Calculated properties

With DFT-HSE06, we obtain for a Sn_In center in Cu2InGaS4 (space group I-4) a transition level above valence band (+1/0) of 1.32 eV, a transition level below conduction band (+1/0) of 0.35 eV, a transition level above valence band (0/-1) of 1.55 eV and a transition level below conduction band (0/-1) of 0.13 eV.

Calculations on a Pd_Si center in β-Si3N4 with DD-RSH-CAM yield a transition level above valence band (-2/-3) of 4.92 eV, a transition level below conduction band (-2/-3) of 1.99 eV, a transition level above valence band (-3/-4) of 5.49 eV and a transition level below conduction band (-3/-4) of 1.43 eV.

With DD-RSH-CAM, we obtain for a substitutional erbium impurity at the indium site in trigonal barium indium gallium fluoride (BaInGaF6) (space group #156) (remark: further charges may be stable; 4f levels left out) a transition level above valence band (+2/0) of 3.58 eV and a transition level below conduction band (+2/0) of 2.77 eV.

With DFT-HSE06, we obtain for Tb on Zr's site in ZrS2 (space group P63mc) (remark: further charges may be stable; 4f levels left out) a transition level above valence band (+1/-1) of 0.06 eV and a transition level below conduction band (+1/-1) of 1.72 eV.